DFT results

AgAsEu (No. 194) / r2SCAN meta-GGA / mean Bader basin volume (Eu) 20.5 Å³ / mean Bader basin volume (Ag) 22.3 Å³ / mean Bader basin volume (As) 28.2 Å³
CaMn(SeO4)2 (I-4m2) / r²SCAN+U / mean Bader basin volume (Ca) 11.0 Å³ / mean Bader basin volume (Mn) 10.3 Å³ / mean Bader basin volume (Se) 8.0 Å³ / mean Bader basin volume (O) 14.9 Å³
In2TiO5 (Pnma) / r2SCAN meta-GGA / mean Bader basin volume (In) 12.1 Å³ / mean Bader basin volume (Ti) 6.9 Å³ / mean Bader basin volume (O) 12.8 Å³
InNbPd₆ (No. 123) / r2SCAN meta-GGA / mean Bader basin volume (Nb) 12.6 Å³ / mean Bader basin volume (Pd) 16.2 Å³ / mean Bader basin volume (In) 15.0 Å³
GdYCF2 (P3m1) / r2SCAN meta-GGA / mean Bader basin volume (Gd) 15.7 Å³ / mean Bader basin volume (Y) 13.5 Å³ / mean Bader basin volume (C) 20.1 Å³ / mean Bader basin volume (F) 13.0 Å³
CaMn₂O₄Sb (No. 15) / r²SCAN+U / mean Bader basin volume (Ca) 11.5 Å³ / mean Bader basin volume (Mn) 10.7 Å³ / mean Bader basin volume (Sb) 20.0 Å³ / mean Bader basin volume (O) 13.6 Å³
Re₂Sc (No. 194) / r2SCAN meta-GGA / mean Bader basin volume (Sc) 10.5 Å³ / mean Bader basin volume (Re) 20.5 Å³
La2NiGeO6 (P21/c) / r²SCAN+U / mean Bader basin volume (La) 17.2 Å³ / mean Bader basin volume (Ni) 8.3 Å³ / mean Bader basin volume (Ge) 5.9 Å³ / mean Bader basin volume (O) 11.5 Å³
CaLaPt10 (Pmmm) / r2SCAN meta-GGA / mean Bader basin volume (Ca) 13.3 Å³ / mean Bader basin volume (La) 19.8 Å³ / mean Bader basin volume (Pt) 18.8 Å³
CoFrO₂ (No. 63) / r²SCAN+U / mean Bader basin volume (Fr) 41.9 Å³ / mean Bader basin volume (Co) 13.3 Å³ / mean Bader basin volume (O) 16.6 Å³
Br₂F₄K₂V (No. 69) / r²SCAN+U / mean Bader basin volume (K) 20.6 Å³ / mean Bader basin volume (V) 7.3 Å³ / mean Bader basin volume (Br) 42.1 Å³ / mean Bader basin volume (F) 16.8 Å³
Br₆SnV₂ (No. 12) / r²SCAN+U+rVV10 / mean Bader basin volume (Sn) 23.1 Å³ / mean Bader basin volume (V) 12.4 Å³ / mean Bader basin volume (Br) 34.9 Å³
Cu2ZnGeTe4 (I-42m) / r²SCAN+rVV10 / mean Bader basin volume (Cu) 16.6 Å³ / mean Bader basin volume (Zn) 17.2 Å³ / mean Bader basin volume (Ge) 21.1 Å³ / mean Bader basin volume (Te) 35.6 Å³
AgZn3 (Pmmn) / r2SCAN meta-GGA / mean Bader basin volume (Ag) 17.8 Å³ / mean Bader basin volume (Zn) 13.8 Å³
Ce₂Cu₂LaPd₂Si₄ (No. 71) / r2SCAN meta-GGA / mean Bader basin volume (La) 21.3 Å³ / mean Bader basin volume (Ce) 20.5 Å³ / mean Bader basin volume (Pd) 23.1 Å³ / mean Bader basin volume (Cu) 14.5 Å³ / mean Bader basin volume (Si) 19.2 Å³
AgBaGdPo₃ (No. 63) / r²SCAN+rVV10 / mean Bader basin volume (Ba) 29.2 Å³ / mean Bader basin volume (Gd) 19.7 Å³ / mean Bader basin volume (Ag) 23.7 Å³ / mean Bader basin volume (Po) 44.7 Å³
Al₄Ir₃La₂Zn (No. 115) / r2SCAN meta-GGA / mean Bader basin volume (La) 21.0 Å³ / mean Bader basin volume (Ir) 32.9 Å³ / mean Bader basin volume (Zn) 18.5 Å³ / mean Bader basin volume (Al) 7.9 Å³
O₆PaScV (No. 5) / r2SCAN meta-GGA / mean Bader basin volume (Sc) 8.2 Å³ / mean Bader basin volume (Pa) 15.9 Å³ / mean Bader basin volume (V) 6.8 Å³ / mean Bader basin volume (O) 13.2 Å³
La₃O₇Sb (No. 63) / r2SCAN meta-GGA / mean Bader basin volume (La) 18.6 Å³ / mean Bader basin volume (Sb) 9.4 Å³ / mean Bader basin volume (O) 14.8 Å³
C₁₄H₁₀F₂N₂O₂ (No. 14) / r²SCAN+rVV10 / mean Bader basin volume (C) 9.9 Å³ / mean Bader basin volume (H) 5.5 Å³ / mean Bader basin volume (O) 16.9 Å³ / mean Bader basin volume (N) 11.7 Å³ / mean Bader basin volume (F) 15.6 Å³
AuBi2 (P-3m1) / r²SCAN+rVV10 / mean Bader basin volume (Au) 25.3 Å³ / mean Bader basin volume (Bi) 29.1 Å³
CSbTa₃ (No. 63) / r2SCAN meta-GGA / mean Bader basin volume (Ta) 15.0 Å³ / mean Bader basin volume (C) 11.4 Å³ / mean Bader basin volume (Sb) 24.6 Å³
Hf₆RhSb₂ (No. 189) / r2SCAN meta-GGA / mean Bader basin volume (Hf) 17.5 Å³ / mean Bader basin volume (Rh) 25.0 Å³ / mean Bader basin volume (Sb) 29.3 Å³
Td-molybdenum ditelluride / r²SCAN+rVV10 / mean Bader basin volume (Mo) 15.4 Å³ / mean Bader basin volume (Te) 31.3 Å³